tetragonal Ni1 Tc1 (No. 123)
functional: DFT-r2SCAN
magnetization μ_0M (r2SCAN): 0.27 T